intermetallic SrRhPtAl5 [No. 44] / r2SCAN / formation energy: -0.80 eV atom⁻¹
lithium platinum phosphide Li2Pt3P [No. 212] / r2SCAN / formation energy: -0.76 eV atom⁻¹
Rb3Nb6SBr17 [C2/c] / r2SCAN+rVV10 / formation energy: -1.35 eV atom⁻¹
Ti2FePtCo2Al2 [P-4m2] / SevenNet-l3i5 (machine-learned potential) / formation energy: -0.75 eV atom⁻¹
Hf2SnC MAX phase / MS2 / formation energy: -0.79 eV atom⁻¹
intermetallic SrZnAl2 [No. 63] / r2SCAN / formation energy: -0.26 eV atom⁻¹
ZrMn [Fd-3m] / r2SCAN / formation energy: -0.11 eV atom⁻¹
manganese titanium oxide MnTiO3 [No. 161] / r2SCAN+U / formation energy: -2.80 eV atom⁻¹; vs expt.: MnTiO3 (R-3): formation enthalpy = -1358.5 kJ/mol (298 K)